DFT results

Co6Ge2B (#38) was studied in r2SCAN meta-GGA, where its electrons per atom (filled shells, Co 3d) equals 7.9, its band centre from the Fermi level (filled shells, Co 3d) equals -2.48 eV, its electrons per atom (filled shells, Ge 4s) equals 1.4, its band centre from the Fermi level (filled shells, Ge 4s) equals -10.21 eV, its electrons per atom (filled shells, Ge 4p) equals 3.1 and its band centre from the Fermi level (filled shells, Ge 4p) equals -4.93 eV.
Within r²SCAN+U, Cs2VF6 (#63) is found to have an electrons per atom (filled shells, Cs 5p) of 6.0, a band centre from the valence band top (filled shells, Cs 5p) of -6.67 eV, an electrons per atom (filled shells, V 3d) of 2.7, a band centre from the valence band top (filled shells, V 3d) of -4.04 eV, an electrons per atom (filled shells, F 2p) of 5.6 and a band centre from the valence band top (filled shells, F 2p) of -3.89 eV.